{"compound": "ordered BePbAs0.5P1.5", "space_group": "R3m", "method": "PET-OMAD-S (machine-learned potential)", "unit cell volume (hexagonal axes, 24 atoms) [Å³]": 508.6}
{"compound": "Ag2 Fe1 S4 Sn1", "space_group": "Fmm2", "method": "GGA-PBEsol", "unit cell volume (32 atoms) [Å³]": 698.1}
{"compound": "Be1 Hg1 Se2", "space_group": "Pna2_1", "method": "r²SCAN+rVV10", "unit cell volume (Z = 4) [Å³]": 354.2, "volume per atom [Å³]": 22.14}
{"compound": "PdAl", "space_group": "P213", "method": "OFR2", "unit cell volume [Å³]": 114.0, "number of formula units Z": 4}
{"compound": "B2 ruthenium monoaluminide", "method": "DFT-LDA", "unit cell volume [Å³]": 25.90, "number of formula units Z": 1, "volume per atom [Å³]": 12.95}
{"compound": "Bi2 Se6 Sr3", "space_group": "Cmcm", "method": "r²SCAN", "unit cell volume [Å³]": 1327, "number of formula units Z": 4, "volume per atom [Å³]": 30.16}
{"compound": "YbAl2Ge2", "space_group": "P-3m1", "method": "GGA-PBEsol", "unit cell volume [Å³]": 101.5, "number of atoms in the cell": 5}
{"compound": "Al3 F12 K2 Li1", "space_group": "R-3m", "method": "r²SCAN", "unit cell volume (hexagonal axes) [Å³]": 702.0, "number of formula units Z": 3, "volume per atom [Å³]": 13.00}
{"compound": "hexagonal close-packed elemental tantalum", "method": "EAM (force field)", "unit cell volume [Å³]": 36.79, "number of atoms in the cell": 2}
{"compound": "Hf5NbN6", "space_group": "P-3m1", "method": "DFT-LDA", "unit cell volume [Å³]": 130.6, "number of atoms in the cell": 12, "volume per atom [Å³]": 10.88}
{"compound": "Mo2 Pd1 Rh9", "space_group": "P4/mmm", "method": "r²SCAN", "unit cell volume [Å³]": 168.6, "number of formula units Z": 1}
{"compound": "ordered Sn0.5Ge0.5", "space_group": "Pmma", "method": "GGA-PBE", "unit cell volume (4 atoms) [Å³]": 120.5}
{"compound": "InSnSe2", "space_group": "R3m", "method": "vdW-DF-cx", "unit cell volume (hexagonal axes) [Å³]": 693.4, "number of atoms in the cell": 24, "volume per atom [Å³]": 28.89}
{"compound": "A15 Mo3Ge", "method": "GGA-PBEsol", "unit cell volume (8 atoms) [Å³]": 118.4}
{"compound": "ordered CuIn0.5Ga0.5S2", "space_group": "I-4", "method": "GGA-PBE", "unit cell volume [Å³]": 327.5, "number of atoms in the cell": 16}
{"compound": "O6 Pb3 W1", "space_group": "C2", "method": "r²SCAN", "unit cell volume [Å³]": 323.4, "number of atoms in the cell": 20, "volume per atom [Å³]": 16.17}
{"compound": "Al3 Cu1 Ni1 Ru1", "space_group": "Amm2", "method": "PET-OMat-S (machine-learned potential)", "unit cell volume (Z = 2) [Å³]": 155.3}
{"compound": "C1 Pt1 Zr2", "space_group": "P6_3/mmc", "method": "r²SCAN", "unit cell volume [Å³]": 130.7, "number of atoms in the cell": 8, "volume per atom [Å³]": 16.34}
{"compound": "half-Heusler TaCoSn", "method": "r²SCAN", "unit cell volume [Å³]": 207.4, "number of atoms in the cell": 12}
{"compound": "Al1 Ga4 N6 Y1", "space_group": "P3m1", "method": "SevenNet-l3i5 (machine-learned potential)", "unit cell volume (12 atoms) [Å³]": 150.6}
{"compound": "O12 Sc1 W6", "space_group": "R-3", "method": "r²SCAN", "unit cell volume (hexagonal axes, Z = 3) [Å³]": 695.4}
{"compound": "monoclinic aluminum orthoniobate", "method": "GGA-PBEsol", "unit cell volume [Å³]": 281.9, "number of formula units Z": 4}
{"compound": "Co4 Cu1 Pd1", "space_group": "P-6", "method": "DFT-LDA", "unit cell volume (Z = 1) [Å³]": 65.73}
{"compound": "Te2 V3", "space_group": "I4/mmm", "method": "r²SCAN+rVV10", "unit cell volume (10 atoms) [Å³]": 198.3}